[r2SCAN+rVV10] amorphous Ti92La8 oxide (remark: a learned potential made the glass): vibrational contribution to the entropy at 300 K = 2.12 k_B per atom, energy of zero-point motion = 73.3 meV per atom
[r2SCAN] Hf5Fe4Rh (P4/mmm): distance to the convex hull = 45 meV per atom, E_coh = 5.89 eV atom⁻¹, total density of states (TDOS) at EF = 0.38 per eV per atom, Sommerfeld constant without mass enhancement = 9.0 mJ/(mol K²), calculated density = 12.77 g/cm3, E_form (SOC) = -0.312 eV atom⁻¹
[r2SCAN] MgZrAg (P4/nmm): distance to the convex hull = 4 meV per atom, E_coh = 3.56 eV atom⁻¹, total density of states (TDOS) at EF = 0.32 per eV per atom, Sommerfeld constant without mass enhancement = 2.28 mJ/(mol K²), calculated density = 6.06 g/cm3
[r2SCAN] trigonal AlIn7Mg4 (P-3m1): distance to the convex hull = 65 meV per atom, E_coh = 2.31 eV atom⁻¹, total density of states (TDOS) at EF = 0.42 per eV per atom, Sommerfeld constant without mass enhancement = 11.9 mJ/(mol K²), calculated density = 5.47 g/cm3